Within r²SCAN, melt-quenched amorphous In0.56Ga0.44Ox (remark: a learned potential made the glass) is found to have an ε(0) of 15.465.